DFT results

Task: estimate the optB88-vdW result for Ba2BO3Br (P321).
Answer: unit cell volume (Z = 1) 166.7 Å³ and volume per atom 23.82 Å³

Q: What does DFT (r2SCAN) give for YAgO₂ (yttrium silver oxide) (P6₃/mmc)?
A: The unit cell volume is 131.9 Å³ and the number of formula units Z is 2.

Q: What does r²SCAN+rVV10 give for β-VO₅S (Pnma)?
A: The unit cell volume (Z = 4) is 320.6 Å³.

Q: What does DFT (r2SCAN) give for KTlCl₂ (potassium thallium chloride) (Fm3̄m)?
A: The unit cell volume is 443.0 Å³ and the number of formula units Z is 4.

Task: estimate the hybrid DFT (HSE06) result for ordered Sn₀.₅Ge₀.₅S₂ (Cmmm).
Answer: unit cell volume 260.1 Å³ and number of atoms in the cell 12

Task: estimate the DFT-PBE result for Rh₂O₃ (rhodium oxide) (R3̄c).
Answer: unit cell volume (hexagonal axes, Z = 6) 326.8 Å³

Q: What does DFT (r2SCAN) give for MoCuO₄-III?
A: The unit cell volume (12 atoms) is 133.6 Å³.

Task: estimate the LAK result for Sr₂PAt (R3̄m).
Answer: unit cell volume (hexagonal axes, 12 atoms) 441.7 Å³

Task: estimate the optB88-vdW result for CS₂ (P4₂/mnm).
Answer: unit cell volume (6 atoms) 157.0 Å³

Task: estimate the AM05 result for rock-salt SrS (Fm-3m).
Answer: unit cell volume 215.8 Å³, number of atoms in the cell 8 and volume per atom 26.97 Å³

Task: estimate the DFT-PBEsol result for β-quartz GeO2 (P6222).
Answer: unit cell volume 150.5 Å³ and number of formula units Z 3

Task: estimate the DFT (r2SCAN) result for intermetallic TcAl (P4/mmm).
Answer: unit cell volume (2 atoms) 28.04 Å³ and volume per atom 14.02 Å³

Task: estimate the DFT-PBEsol result for intermetallic Al₂Cu (P3̄m1).
Answer: unit cell volume 43.31 Å³ and number of atoms in the cell 3

Q: What does r²SCAN+rVV10 give for B1 RbBr?
A: The unit cell volume (8 atoms) is 321.0 Å³.

Q: What does r²SCAN+rVV10 give for SnSb₂Te₄ (R3̄m)?
A: The unit cell volume (hexagonal axes, 21 atoms) is 682.7 Å³.

Task: estimate the r²SCANh result for Hf₄Nb₂O₁₃ (hafnium niobium oxide) (Ima2).
Answer: unit cell volume (76 atoms) 795.7 Å³

Task: estimate the MS2 result for RbBaHgSb (F-43m).
Answer: unit cell volume 597.5 Å³ and number of atoms in the cell 16

Task: estimate the DFT (r2SCAN) result for intermetallic Cu₃Co (R3̄m).
Answer: unit cell volume (hexagonal axes, 12 atoms) 139.2 Å³

Q: What does CHGNet 0.3.0 (machine-learned potential) give for orthorhombic Mo₂C?
A: The unit cell volume (Z = 4) is 151.3 Å³.

Q: What does rev-vdW-DF2 give for Mo₂SeTe₃ (C2/m)?
A: The unit cell volume is 579.8 Å³ and the number of formula units Z is 4.

Q: What does MACE-MPA-0 (machine-learned potential) give for Hg₂TeS (P4/mmm) (remark: doubtful: it relaxed to a cell whose proportions differ from the given one's by over 8%)?
A: The unit cell volume is 99.03 Å³ and the number of formula units Z is 1.

Q: What does DFT-PBEsol give for chalcopyrite SnZnAs₂ (I4̄2d)?
A: The unit cell volume (16 atoms) is 401.5 Å³ and the volume per atom is 25.09 Å³.

Task: estimate the DFT (r2SCAN) result for SrPd3As (P4mm).
Answer: unit cell volume (Z = 1) 99.75 Å³

Task: estimate the PBE0 result for Heusler Pd₂LiGe (Fm3̄m).
Answer: unit cell volume 218.1 Å³ and number of atoms in the cell 16